AK13 gives orthorhombic Rb2PbSe2 (rubidium lead selenide) in Ibam (in the Rb2PbTe2 lattice) (remark: doubtful) a directional harmonic mean hole mass ⟨1/mh*⟩⁻¹ of 6.332 m0.

HSE06 hybrid DFT gives orthorhombic MgZrO3 (magnesium zirconium oxide) in Pnma a directional harmonic mean hole mass ⟨1/mh*⟩⁻¹ of 0.880 m0.

AM05 predicts that orthorhombic B4P2AsSb in Pmm2 has a directional harmonic mean hole mass ⟨1/mh*⟩⁻¹ of 0.263 m0.

mBEEF predicts that monoclinic Li5InO4 (lithium indium oxide) in P2/m (remark: doubtful) has a directional harmonic mean hole mass ⟨1/mh*⟩⁻¹ of 1.883 m0.